Compound  Space group  Functional  Calculated VBM–CBM gap [eV]
C$_{12}$H$_{10}$Br$_{3}$N$_{2}$Sb  #2  HSE06  2.46
BaAg$_{2}$Bi$_{2}$  #11  r2SCAN+rVV10  0.00